LaYNi4Ga2 (space group P-6m2)
functional: mBEEF
density of states within about 0.2 eV of the Fermi energy: 0.603 states/eV per atom

LuMg2La (space group Fm-3m)
functional: DFT-r2SCAN
density of states within about 0.2 eV of the Fermi energy: 1.024 states/eV per atom
⟨vF⟩: 3.269 10⁵ m/s

BaWF6 (space group Fm-3m), under uniaxial strain of +2% in the [001] direction
functional: DFT-r2SCAN
remark: doubtful: the average over energy may be far from the value at the Fermi level itself, and can even change the other way
density of states within about 0.2 eV of the Fermi energy: 1.972 states/eV per atom

Mn4PAs3 (space group Pm), under uniaxial strain of +1.2% in the [001] direction
functional: DFT-r2SCAN
density of states within about 0.2 eV of the Fermi energy: 0.521 states/eV per atom
spin polarization P close to the Fermi level: -10.11 %
max. atomic spin moment ms: 2.333 Bohr magnetons

IrRh3 (space group P-6m2)
functional: DFT-PBEsol
density of states within about 0.2 eV of the Fermi energy: 1.479 states/eV per atom
⟨vF⟩: 4.096 10⁵ m/s
Drude plasma energy ħω_p averaged over directions: 8.225 eV
bare in-plane plasma frequency ωp,ab: 7.829 eV
intraband plasma frequency ωp (E ∥ c): 8.964 eV
(ρλ)_avg over directions: 3.818 10⁻¹⁶ Ω m²

PtCuPTe2 (space group Cmc21), -2% (100) biaxial strain
functional: DFT-PBEsol
density of states within about 0.2 eV of the Fermi energy: 0.197 states/eV per atom
energy difference ΔE with respect to the unstrained lattice: 8.983 meV/atom
mean in-plane stress (negative in compression): -3.385 GPa

Zr3Se2 (space group I4/mmm)
functional: MS-PBEl
density of states within about 0.2 eV of the Fermi energy: 0.350 states/eV per atom

Zr2Mn3Ga (space group R-3m), at 5 GPa
functional: BLYP
density of states within about 0.2 eV of the Fermi energy: 1.050 states/eV per atom